Calculated properties

Co3Cu5 (R-3m) was studied in r2SCAN meta-GGA, where its volume per atom equals 11.3 Å^3/atom. Within r²SCAN+rVV10 with HSE06 band edges, Ba_i in intermetallic Ba2MgBi2 (#36) (in the growth that favours it most) (remark: further charges may be stable) is found to have a formation energy in the +2 charge state with the Fermi level at the valence band maximum of -0.03 eV, a formation energy in the +1 charge state with the Fermi level at the valence band maximum of 0.89 eV and a formation energy in the 0 charge state with the Fermi level at the valence band maximum of 1.83 eV. Zr4CuP (P4/mcc) was studied in r2SCAN meta-GGA, where its zz component of the Zr electric-field-gradient tensor in its principal axis system equals 5.30 ×10²¹ V/m², its (V_xx − V_yy)/V_zz at the Zr site equals 0.02, its magnitude of C_Q(Zr) equals 22.6 MHz, its highest ν_NQR(Zr) equals 6.77 MHz, its zz component of the Cu electric-field-gradient tensor in its principal axis system equals 3.06 ×10²¹ V/m² and its (V_xx − V_yy)/V_zz at the Cu site equals 0.00. Within HSE06 hybrid DFT, intermetallic Ti4LiCu (#65) is found to have a lowest zone-centre optic mode frequency (negative when imaginary) of 130.9 cm⁻¹. intermetallic MgTiCuZn (#216) was studied in DFT (PBEsol), where its formation energy equals -0.11 eV per atom. intermetallic HfPt2Ag (#139) was studied in r2SCAN meta-GGA, where its formation energy equals -0.82 eV per atom. Within r²SCAN+U, SrMnC2O6 (#148) (remark: has imaginary modes) is found to have a softest phonon mode frequency (negative if unstable) of -35 cm⁻¹, an upper limit of the phonon spectrum of 1548 cm⁻¹ and a highest Γ-point LO phonon wavenumber of 1548 cm⁻¹. the strontium silver bismuth oxide Sr3AgBiO6 (#167) (at 300 K) was studied in r2SCAN meta-GGA, where its κ_L along a equals 1.4 W m-1 K-1, its b-axis lattice thermal conductivity equals 1.4 W m-1 K-1 and its lattice thermal conductivity κ_l in the c direction equals 2.0 W m-1 K-1. Within r²SCAN+U, CrO5P (#62) is found to have a square root of the a-axis mean-square displacement of Cr at 298 K of 0.091 Å, an rms displacement of Cr along the b axis at 298 K of 0.070 Å, an rms displacement of Cr along c at 298 K of 0.088 Å, a square root of the a-axis mean-square displacement of P at 298 K of 0.094 Å, an rms displacement of P along the b axis at 298 K of 0.063 Å and an rms displacement of P along c at 298 K of 0.077 Å. Within r2SCAN meta-GGA, intermetallic TaVCo2Sn2 (#6) is found to have a calculated minimum direct band gap with spin-orbit coupling of 1.04 eV. Ba2CmWO6 (#12) was studied in r²SCAN+U, where its Cm-site μ_spin magnitude (incl. SO coupling) equals 6.11 Bohr magnetons and its W spin moment magnitude (with SOC) equals 0.41 Bohr magnetons. Within r²SCAN+rVV10 with HSE06 band edges, tetragonal yttrium tetraboride (001) deposited on tetragonal Ca4Sb2O(001) (remark: this method failed a lab check: a barrier's change between two metals on one substrate) is found to have a Schottky barrier height for electrons of 1.72 eV and a Schottky barrier height for holes of -0.35 eV. Within HSE06 hybrid DFT, a B_Si-Mg_Si pair in alpha-quartz silica (#154) (remark: B_Si–Mg_Si(-3) may not be converged) is found to have an E_b (n-type limit, E_F = E_c, positive if bound) of -1.86 eV. Within BEEF-vdW, on RPBE's structures, a (001)-oriented surface of calcium copper silicide CaCu2Si2 (#139) (slab: large) is found to have an E_ads of COOH (BEEF-vdW) of -1.97 eV, an E_ads of HCOO (BEEF-vdW) of -3.06 eV and a BEEF-vdW adsorption energy difference (COOH minus HCOO) of 1.09 eV. Within r²SCAN+rVV10, the barium calcium plutonium chloride BaCa2PuCl8 (#10) is found to have a total magnetic moment per atom of 0.50 μB/atom. Within Boltzmann equation in r²SCAN+rVV10, Cu2SiSe3 (#9) is found to have a max/min LTC anisotropy at 300 K (DFT-r2SCAN + BTE) of 1.10, a lattice thermal conductivity along the least conductive direction at 300 K (BTE, r2SCAN) of 3.80 W m-1 K-1, an average phonon broadening relative to mode frequency at 300 K from the BTE with the r2SCAN functional of 3.28 % and a direction-averaged lattice contribution to the thermal conductivity at 300 K from Boltzmann transport theory at the r2SCAN level of 3.99 W m-1 K-1.